Simulation summary

Co₂As₂O₇ in P-1, triclinic by r²SCAN+U -> unit cell volume 651.8 Å³, number of formula units Z 5
CdSnS₂ in Amm2, orthorhombic by rVV10 -> unit cell volume 191.4 Å³, number of formula units Z 2
ZrAgZn in P-6m2, hexagonal by LDA -> volume of the conventional unit cell 49.66 Å³, number of atoms in the cell 3
Mg4RhAg in P4/mmm by r2SCAN -> unit cell volume (Z = 1) 107.8 Å³
AlPS₄ in I222, orthorhombic by rev-vdW-DF2 -> unit cell volume (12 atoms) 289.1 Å³, volume per atom 24.09 Å³
Zr₅AgSb₃ in P6₃/mcm, hexagonal by r2SCAN -> unit cell volume 386.1 Å³, number of atoms in the cell 18, volume per atom 21.45 Å³
CeCoNiAs₂ in P4/nmm, tetragonal by r2SCAN -> conventional cell volume (Z = 2) 159.5 Å³
Cs₂Ni₃S₄ in P6₃/mmc, hexagonal by r²SCAN+rVV10 -> conventional cell volume 437.0 Å³, number of formula units Z 2
Mn₂InSn in I4mm, tetragonal by r2SCAN -> volume of the unit cell (8 atoms) 158.9 Å³, volume per atom 19.86 Å³
TiTa₂W₈ in C2/m, monoclinic by PET-MAD-S 1.6 (machine-learned potential) -> unit cell volume (22 atoms) 358.3 Å³
PtPd5 in P-6m2 by PBEsol -> unit cell volume 88.15 Å³, number of atoms in the cell 6
MgHf₃N₄ in R-3m, rhombohedral by r2SCAN -> unit-cell volume (hexagonal axes, Z = 3) 272.6 Å³
LaHg2 in P6/mmm by rVV10 -> conventional cell volume 81.84 Å³, number of formula units Z 1, volume per atom 27.28 Å³
rock-salt SrSe by PBEsol -> cell volume V 239.0 Å³, number of formula units Z 4
CaPd₃P in Pm-3m, cubic by PBEsol -> cell volume V 92.50 Å³, number of formula units Z 1, volume per atom 18.50 Å³
1T-TiSe2 in P-3m1 by r2SCAN -> unit cell volume (3 atoms) 69.36 Å³
TiTa3C4 in Pm-3m by r2SCAN -> unit-cell volume (8 atoms) 87.12 Å³, volume per atom 10.89 Å³
Zr₄CuGe in P4/mcc, tetragonal by r2SCAN -> volume of the conventional unit cell (12 atoms) 236.2 Å³
RbPtTl₄Se₂ in P4/mmm, tetragonal by PBEsol -> conventional cell volume (Z = 1) 235.8 Å³, volume per atom 29.48 Å³
K₅Ti₂F₁₃ in Cm, monoclinic by r2SCAN -> unit cell volume 683.2 Å³, number of atoms in the cell 40
Cs3Rb3Au2(N3)4 in P2/m by r²SCAN+rVV10 -> volume of the unit cell 459.4 Å³, number of formula units Z 1, volume per atom 22.97 Å³
P2O5 in Fdd2 by HSE06 -> unit-cell volume 736.4 Å³, number of atoms in the cell 56, volume per atom 13.15 Å³
diamond cubic Si by PET-OMat-S (machine-learned potential) -> cell volume 163.4 Å³, number of atoms in the cell 8, volume per atom 20.42 Å³
NdZn11 in Pm-3m by r2SCAN -> cell volume V (Z = 3) 571.7 Å³
LaOBr in P4/nmm by PET-MAD-S 1.6 (machine-learned potential) -> cell volume (Z = 2) 129.7 Å³, volume per atom 21.62 Å³
MoSeS in P-3m1 by GFN1-xTB (tight binding) (remark: doubtful: it relaxed to a cell whose proportions differ from the given one's by over 8%) -> unit cell volume (Z = 4) 227.9 Å³, volume per atom 18.99 Å³
La₄InGa₃O₁₂ in P-1, triclinic by MACE-MPA-0 (machine-learned potential) -> volume of the unit cell 255.4 Å³, number of formula units Z 1, volume per atom 12.77 Å³
Sc₄ZrN₅ in I4/m, tetragonal by PBEsol -> unit-cell volume 224.9 Å³, number of formula units Z 2
Tl₃Fe₂Cl₉ in P6₃mc, hexagonal by r²SCAN+U+rVV10 -> unit cell volume (Z = 2) 686.3 Å³
AgGeSiP3 in Cm by r2SCAN -> unit cell volume 241.3 Å³, number of atoms in the cell 12
Zr₃Ti₃Ir₂ in R32, rhombohedral by MACE-MPA-0 (machine-learned potential) -> volume of the unit cell (hexagonal axes, 24 atoms) 434.1 Å³
ThMg2 in Fd-3m by r2SCAN -> unit cell volume (Z = 8) 626.4 Å³